Computed values

Formula; Space group; Functional; Spin contribution to the magnetization [T]
trigonal Cr2Se3; P-31c, #163; r2SCAN + spin-orbit coupling; 0.68